First-principles data

Task: estimate the DFT (PBEsol) result for antiperovskite Lu3AlC in Pm-3m.
Answer: unit-cell volume 102.6 Å³, number of atoms in the cell 5 and volume per atom 20.51 Å³

Task: estimate the DFT (PBE) result for orthorhombic Hf1 Ti3 in Pmmm.
Answer: conventional cell volume (4 atoms) 74.86 Å³

Q: What does MACE-MPA-0 (machine-learned potential) give for orthorhombic Si1 Zr1 in Cmmm?
A: The cell volume V (Z = 2) is 72.85 Å³.

Q: What does CHGNet 0.3.0 (machine-learned potential) give for tetragonal Lu1 O6 Pb2 V1 in P4/mmm?
A: The unit cell volume (Z = 1) is 139.4 Å³ and the volume per atom is 13.94 Å³.

Q: What does vdW-DF-cx give for tetragonal B2 Ba1 Co1 Ir1 in I-4m2?
A: The unit cell volume is 160.0 Å³ and the number of formula units Z is 2.

Q: What does DFT (r2SCAN) give for monoclinic Be2 N3 Nb1 in C2/c?
A: The unit cell volume is 231.8 Å³, the number of atoms in the cell is 24 and the volume per atom is 9.660 Å³.

Q: What does DFT (r2SCAN) give for MgPd5Ga2 in I4/mmm?
A: The unit cell volume is 236.6 Å³ and the number of formula units Z is 2.

Task: estimate the SevenNet-l3i5 (machine-learned potential) result for orthorhombic O3 S1 Zr2 in Pmn2_1.
Answer: cell volume V (12 atoms) 148.1 Å³ and volume per atom 12.34 Å³

Q: What does DFT (r2SCAN) give for hexagonal Ga2 Pd1 Rh1 Ti2 in P-6m2?
A: The unit-cell volume is 88.37 Å³ and the number of atoms in the cell is 6.

Task: estimate the r²SCAN+rVV10 result for monoclinic Ga1 O6 Sb3 in P2_1/c.
Answer: cell volume 1166 Å³ and number of formula units Z 8

Task: estimate the SevenNet-0+D3(BJ) (machine-learned potential) result for trigonal Ga4 Se3 Te1 in P3m1.
Answer: unit cell volume 207.2 Å³ and number of atoms in the cell 8

Q: What does DFT (PBEsol) give for monoclinic Ag1 Au4 Cu3 Sn4 in C2/m?
A: The unit-cell volume (Z = 2) is 438.7 Å³.